Calculated properties

## Be<sub>4</sub>CdTe<sub>5</sub> [I-4]
r2SCAN+rVV10 results
volume of the unit cell: 488.8 Å³
number of formula units Z: 2

## SnCuCoMg [F-43m]
DFT (r2SCAN) results
volume of the unit cell: 244.6 Å³
number of formula units Z: 4

## Cu<sub>2</sub>La<sub>2</sub>O<sub>5</sub> [Pbam]
r2SCAN+U results
volume of the unit cell: 224.8 Å³
number of formula units Z: 2
volume per atom: 12.49 Å³

## BeFeNiSi [F-43m]
SevenNet-0 (machine-learned potential) results
volume of the unit cell: 155.4 Å³
number of atoms in the cell: 16
volume per atom: 9.710 Å³

## CoFe<sub>6</sub>Mn [Amm2]
MEAM (force field) results
volume of the unit cell (16 atoms): 187.0 Å³

## Yb<sub>4</sub>GdO<sub>5</sub> [I4/m]
DFT (r2SCAN) results
volume of the unit cell: 274.2 Å³
number of formula units Z: 2
volume per atom: 13.71 Å³

## TaLiO<sub>2</sub> [P6<sub>3</sub>/mmc]
DFT (r2SCAN) results
volume of the unit cell: 75.84 Å³
number of atoms in the cell: 8

## Rh<sub>2</sub>YGe<sub>2</sub> [I4/mmm]
DFT (PBEsol) results
volume of the unit cell (Z = 2): 170.8 Å³